- molybdenum vanadium selenide (Mo2VSe6) (space group Cm, No. 8): r²SCAN+D3(BJ) unit cell volume 361.3 Å³, number of formula units Z 2
- Cu2InAlOSe3 (space group P1): GGA-PBEsol volume of the unit cell 155.4 Å³, number of formula units Z 1, volume per atom 19.43 Å³
- Hg4Mg3Se2Te5 (space group R3m, No. 160): GGA-PBEsol cell volume V (hexagonal axes) 1349 Å³, number of formula units Z 3
- manganese nickel aluminum sulfide (Mn2Ni3AlS8) (space group R-3m, No. 166): PET-OMat-S (machine-learned potential) unit-cell volume (hexagonal axes, 42 atoms) 693.9 Å³, volume per atom 16.52 Å³
- bismuth indium tungsten selenide (BiInWSe5) (space group P3, No. 143): r²SCAN+rVV10 volume of the unit cell (32 atoms) 814.7 Å³
- Mg2Zn2SSeTe2 (space group Pm, No. 6): AM05 unit cell volume 217.0 Å³, number of formula units Z 1, volume per atom 27.12 Å³
- LaAu2Cd2 intermetallic (space group I4/mmm, No. 139): MACE-MPA-0 (machine-learned potential) unit-cell volume (10 atoms) 241.0 Å³
- Nb2Ag intermetallic (space group C2/m, No. 12): GGA-PBEsol unit cell volume 102.6 Å³, number of atoms in the cell 6